First-principles data

Ba₃Ti₂O₇ (space group #42)
functional: AFQMC on the volume (with the RPA's size correction)
B_AFQMC: 103 GPa
V_AFQMC: 14.34 Å^3/atom
relative change in cell volume on going from DFT to auxiliary-field QMC: -0.4 %